## HgMoO4 (P2/c)
DFT-PBEsol results
cell volume (Z = 2): 155.1 Å³
volume per atom: 12.93 Å³

## AuCoS2 (P2/c)
DFT-HSE06 results
cell volume (8 atoms): 133.1 Å³
volume per atom: 16.64 Å³